Calculated properties

| Formula | Symmetry | System | Functional | Result |
|---|---|---|---|---|
| aluminum selenide (Al₂Se₃) | P3m1 | at 600 K | r2SCAN+rVV10 | lattice thermal conductivity (k_L) 3.6 W/(m·K); lattice thermal conductivity κ_l in the absence of isotopic disorder 3.7 W/(m·K); phonon thermal conductivity for a grain size of 100 nm 2.9 W/(m·K); thermal diffusivity of the lattice 2.1 mm²/s; isochoric volumetric heat capacity 1.76 MJ/(m³ K); specific-heat-weighted anharmonic phonon linewidth in percent of frequency 4.1 |
| Pb2UTeO8 | P21/c | at 600 K | r2SCAN | lattice thermal conductivity (k_L) 1.4 W/(m·K); lattice thermal conductivity κ_l in the absence of isotopic disorder 1.4 W/(m·K); phonon thermal conductivity for a grain size of 100 nm 1.2 W/(m·K); thermal diffusivity of the lattice 0.52 mm²/s; isochoric volumetric heat capacity 2.60 MJ/(m³ K); specific-heat-weighted anharmonic phonon linewidth in percent of frequency 5.8 |
| Cd₂Ge₂AsP₃ | C2 | at 600 K | r2SCAN | lattice thermal conductivity (k_L) 4.7 W/(m·K); lattice thermal conductivity κ_l in the absence of isotopic disorder 4.7 W/(m·K); phonon thermal conductivity for a grain size of 100 nm 2.2 W/(m·K); thermal diffusivity of the lattice 2.7 mm²/s; isochoric volumetric heat capacity 1.75 MJ/(m³ K); specific-heat-weighted anharmonic phonon linewidth in percent of frequency 2.0 |
| X2-Er₂SiO₅ | C2/c | at 600 K | r2SCAN | κ_L along a 2.1 W/(m·K); b-axis lattice thermal conductivity 2.1 W/(m·K); lattice thermal conductivity κ_l in the c direction 2.1 W/(m·K) |